PBEsol on HSE06 bands + spin-orbit coupling predicts that AlBP2 in P3m1 (+2% uniaxial strain along [11-20]) (remark: doubtful) has an electron mobility at 300 K (across the stress, on average) of 704.9 cm²/(V s).